Simulation summary

## Sn4AlIn3 in Cmmm, #65
GGA-PBEsol results
volume of the unit cell: 401.2 Å³
number of formula units Z: 2

## FeCa2N2 in Pnma, #62
r²SCAN results
cell volume V (Z = 4): 317.2 Å³
volume per atom: 15.86 Å³

## AlZrC2 in P4/mmm, #123
revTPSS results
cell volume V (4 atoms): 46.67 Å³

## GaNiSc in P-62m, #189
GGA-PBEsol results
cell volume: 136.0 Å³
number of formula units Z: 3

## SrLiP in P63/mmc, #194
LAK results
cell volume V (Z = 2): 134.5 Å³

## InCo3Sc2 in P63/mmc, #194
HSE results
remark: doubtful: it relaxed to a cell whose proportions differ from the given one's by over 8%
conventional cell volume (12 atoms): 203.3 Å³

## Mg2ScSi2 in C2/m, #12
r²SCAN results
volume of the unit cell (Z = 4): 414.4 Å³
volume per atom: 20.72 Å³

## SnMnS4 in P2/m, #10
rVV10 results
unit cell volume (6 atoms): 124.2 Å³
volume per atom: 20.69 Å³

## HfZnN2 in P3m1, #156
r²SCAN+D3(BJ)-ATM results
cell volume V (Z = 1): 47.88 Å³

## ZnK2GeCl6 in R3, #146
HSE results
conventional cell volume (hexagonal axes): 1025 Å³
number of formula units Z: 3

## Ni3Ti4 in P6/mmm, #191
DFT-LDA results
unit-cell volume (7 atoms): 90.08 Å³
volume per atom: 12.87 Å³

## BiInPd in P63mc, #186
MS-B86bl results
cell volume V (6 atoms): 145.7 Å³

## CdZnSr4P2As2 in Pm, #6
DFT-LDA results
unit cell volume: 269.7 Å³
number of formula units Z: 1

## Hf2C in P-3m1
GGA-PBEsol results
cell volume: 48.20 Å³
number of formula units Z: 1

## GaIn2Sr8 in C2/m, #12
r²SCAN results
cell volume (22 atoms): 886.4 Å³

## MgMnCoPt in F-43m
HSE results
unit cell volume: 244.1 Å³
number of atoms in the cell: 16

## Ga2BiSbS4 in P2
HSE results
volume of the unit cell (8 atoms): 176.8 Å³
volume per atom: 22.10 Å³

## In6TiZrSc4 in I4/mmm, #139
PET-OMat-S (machine-learned potential) results
unit cell volume: 525.0 Å³
number of atoms in the cell: 24
volume per atom: 21.88 Å³

## BaCO3 in Imm2, #44
DFT-LDA results
unit-cell volume (Z = 2): 151.0 Å³

## MoCoAs2 in P63/mmc, #194
HSE results
unit cell volume (8 atoms): 116.0 Å³

## Ni3ScB2 in P6/mmm, #191
r²SCAN results
unit cell volume (6 atoms): 61.80 Å³

## Sn3P4 in P63/m, #176
r²SCAN results
cell volume: 414.0 Å³
number of atoms in the cell: 14

## La3AsN in Cmcm, #63
r²SCAN results
unit cell volume: 503.0 Å³
number of formula units Z: 4

## B5N2P2As in I-4m2
GGA-PBEsol results
volume of the unit cell: 190.7 Å³
number of formula units Z: 2